BaAuBi (space group P63/mmc); r²SCAN; density: 9.10 g/cm³; cohesive energy: 3.51 eV/atom; states at Fermi level: 0.04 per eV per atom